{"formula": "Cu2Ga2SeS3", "sg": "C2, monoclinic", "xc": "r2SCAN meta-GGA", "ρ [g/cm3]": 4.74, "formation energy with respect to competing phases [meV/atom]": 5, "cohesive energy [eV per atom]": 3.77}
{"formula": "B2SeS2", "sg": "P-4m2", "xc": "r²SCAN+rVV10", "calculated E_g [eV]": 0.8}
{"formula": "NbVAu10", "sg": "C2/m, monoclinic", "xc": "PBEsol+DMFT", "remark": "not the ground state", "maximum long-time d-shell magnetic moment in the paramagnetic phase [Bohr magnetons]": 3.186, "maximum short-time (τ = 0) d-shell moment [Bohr magnetons]": 3.380}
{"formula": "YAgAl", "sg": "C2/m", "xc": "r2SCAN meta-GGA", "average volume per atom [Å³ per atom]": 22}
{"formula": "BiNiSe", "sg": "Pmn21, orthorhombic", "xc": "r2SCAN meta-GGA", "DOS at the Fermi level (SOC included) [per eV per atom]": 0.54}
{"formula": "C6H12CaO14P2", "sg": "P-1, triclinic", "xc": "r²SCAN+rVV10", "K_0 [GPa]": 20}
{"formula": "Cu3WO6", "sg": "Pa-3", "xc": "r2SCAN meta-GGA", "E_coh with spin-orbit coupling [eV per atom]": 4.98}
{"formula": "Ti2CrRu", "sg": "P4/mmm, tetragonal", "xc": "r2SCAN meta-GGA", "free-carrier plasma frequency [eV]": 4.93, "Fermi velocity v_F (rms) [×10⁵ m/s]": 3.79, "electrical resistivity times electron MFP [×10⁻¹⁶ Ω m²]": 8.87, "ω_p,min [eV]": 4.75, "maximum plasma frequency [eV]": 5.26, "resistivity scaling figure of merit ρλ for the best axis [×10⁻¹⁶ Ω m²]": 7.40}
{"formula": "BiMgVO5", "sg": "P21/c, monoclinic", "case": "chromium atom occupying a magnesium lattice site", "xc": "r²SCAN with HSE06 band edges", "remark": "further charges may be stable", "ZPL (e⁻ capture at q = +2) [eV]": 3.41, "E_rel (e⁻ capture at q = +2) [eV]": 0.79, "avg. phonon energy (e⁻ capture at q = +2) [meV]": 81, "lower-bound Huang-Rhys factor for capture of an electron by the defect with charge +2": 9.7, "emission peak energy for radiative electron capture in charge state +2 [eV]": 2.62}
{"formula": "CaCl3F12", "sg": "R3c, rhombohedral", "xc": "r2SCAN meta-GGA", "average volume per atom [Å³ per atom]": 17}
{"formula": "Rh3Pt8Cu2", "sg": "P-1", "xc": "r2SCAN meta-GGA", "density of states at the Fermi energy [per eV per atom]": 1.40}
{"formula": "NbWS4", "sg": "Pmmn", "xc": "rev-vdW-DF2", "barrier height for layer gliding [meV/Å^2]": 2.19, "sliding energy barrier (higher value if there are two interlayer gaps) [meV/Å^2]": 2.19}